When the (010) surface of Ca5LaN4 (C2/m) (5.4 Å film) is calculated with WC, the N(E) within ~0.2 eV of E_F is 0.233 states/eV per atom.